Simulation summary

r2SCAN predicts that Hf4GeN3 (P63/mmc) has a ħω_p (r²SCAN) of 4.58 eV, a r2SCAN resistivity of a square wire of width 8 nm at 300 K of 44.1 μΩ·cm, a resistivity due to phonon scattering at 77 K, calculated with Ziman's formula of 5.91 μΩ·cm, a Drude momentum relaxation time at T = 300 K calculated with r²SCAN of 6.2 fs, a r2SCAN phonon-limited TCR at 300 K of 0.388 % per K and a resistivity ratio of the least conductive to the most conductive direction at the r2SCAN level of 1.83.